DFT results

| Compound | Space group | Method | Result |
|---|---|---|---|
| Zr6CrSn2 | P-62m | r2SCAN meta-GGA | convex hull distance ΔE_hull 48 meV/atom; cohesive energy (E_coh) 5.23 eV atom⁻¹; density of states at the Fermi energy 0.70 per eV per atom; band-structure Sommerfeld coefficient γ_band 14.85 mJ/(mol K²); crystal density 6.96 g/cm³; E_form (SOC) -0.329 eV atom⁻¹ |
| Sc2Zn2Ga3 | Cmcm | r2SCAN meta-GGA | convex hull distance ΔE_hull 39 meV/atom; cohesive energy (E_coh) 3.30 eV atom⁻¹; density of states at the Fermi energy 0.31 per eV per atom; band-structure Sommerfeld coefficient γ_band 5.11 mJ/(mol K²); crystal density 5.84 g/cm³ |
| triclinic Nb2CrTe2Se4 | #1 | r2SCAN+rVV10 | convex hull distance ΔE_hull 81 meV/atom; cohesive energy (E_coh) 4.41 eV atom⁻¹; density of states at the Fermi energy 0.51 per eV per atom; band-structure Sommerfeld coefficient γ_band 10.89 mJ/(mol K²); crystal density 6.33 g/cm³; E_form (SOC) -0.733 eV atom⁻¹ |
| tetragonal Al2Pd9Ti | #123 | r2SCAN meta-GGA | convex hull distance ΔE_hull 19 meV/atom; cohesive energy (E_coh) 4.70 eV atom⁻¹; density of states at the Fermi energy 0.60 per eV per atom; band-structure Sommerfeld coefficient γ_band 16.9 mJ/(mol K²); crystal density 10.04 g/cm³ |